DFT results

At the DFT-r2SCAN level, Yb2Sn2O7 (Fd-3m) shows a 11 component of the elastic stiffness tensor in Voigt notation of 341 GPa, a 12 component of the elastic stiffness tensor in Voigt notation of 108 GPa and a 44 component of the elastic stiffness tensor in Voigt notation of 95.0 GPa. According to r2SCAN with spin–orbit coupling, VCr (Pm-3m) has a vanadium orbital moment m$_{orb}$ for S ∥ a of -0.011 Bohr magnetons and a chromium orbital moment m$_{orb}$ for S ∥ a of -0.011 Bohr magnetons. According to DFT-HSE06, Fe$_2$Rh$_8$Zn$_2$SnPb$_3$ (I4/mmm) (+1.6% uniaxial strain along [001]) (remark: doubtful: the run may have ended in a false, metastable or unconverged electronic or spin state) has a net spin moment of 0.53 μ_B/atom. At the r2SCAN with spin–orbit coupling level, Ba$_2$ZrSe$_2$S$_2$ (I4/mmm) (remark: The undoped crystal's own electrons and holes change the coefficient by 10 μV/K or more up to 10¹⁸ per cm³ at 600 K and up to 10¹⁹ at 900 K, and the second set's often at heavier doping and lower temperature too. Those values, of which some even have their sign reversed, hang on the gap, and on giving electrons and holes the same relaxation time. r2SCAN usually makes a gap too narrow. HSE06 gives these bands a gap of 1.03 eV) shows an undoped Seebeck coefficient α at 300 K (scattering rate ∝ DOS) of -626 μV/K, an undoped Seebeck coefficient α at 600 K (scattering rate ∝ DOS) of -558 μV/K and an undoped Seebeck coefficient α at 900 K (scattering rate ∝ DOS) of -417 μV/K.